## orthorhombic MoCrB (Pmma, #51)
r2SCAN meta-GGA results
E$_{hull}$: 59 meV per atom
crystal binding energy relative to isolated atoms: 5.40 eV/atom
density of states at the Fermi energy: 0.44 per eV per atom
γ$_{bare}$: 3.09 mJ/(mol K²)
crystallographic density D$_{x}$: 8.21 g/cc